Q: What does r2SCAN+rVV10 give for Ba9Bi2S6 (space group P-31m, #162)?
A: The unit cell volume is 652.3 Å³ and the number of formula units Z is 1.